compound, symmetry, system, functional, remark, result
NpMn₂Si₂, #139, -, r2SCAN, -, bulk modulus K 86 GPa
HgZnSe₂, #122, "Se_Zn center, in the growth that favours it most", r2SCAN+rVV10 with HSE06 band edges, further charges may be stable, "defect formation energy ΔH_D,q (q = +2, E_F = E_V) 0.90 eV; defect formation energy ΔH_D,q (q = +1, E_F = E_V) 1.12 eV; defect formation energy ΔH_D,q (q = 0, E_F = E_V) 1.53 eV"
Ag₈NbP₇N₁₆, #5, -, HSE06, -, theoretical E_gap 3.16 eV
hexagonal ZnS (101̄0) [4H polytype] on wurtz-stannite Cu₂MgSiS₄ (010), -, -, r2SCAN+rVV10, -, work of separation (WoS) 0.56 J/m^2; smallest cross-interface atomic separation 2.29 angstrom; interface dipole barrier 0.32 eV
In₄GaAlSb₆, #156, "Sn_In center (site 2 of 4), 6.25% Sn", SCAN+rVV10, -, theoretical ε(lowest unoccupied) − ε(highest occupied) 0.000 eV
Li₂AgBiF₆, #146, -, r2SCAN, -, r²SCAN energy gap without spin-orbit interaction 3.95 eV
ZnSiAsP, I212121, -, GW (G₀W₀@r2SCAN), -, theoretical E_gap 1.96 eV
Ag2GaAlTe4, I-4, electrons, HSE06+SOC, -, thermoelectric power (TEP) at 300 K with doping of 1e+18 per cubic centimetre -235 μV K⁻¹; thermoelectric power (TEP) at 300 K with doping of 1e+19 per cubic centimetre -88 μV K⁻¹; thermoelectric power (TEP) at 300 K with doping of 1e+20 per cubic centimetre -61 μV K⁻¹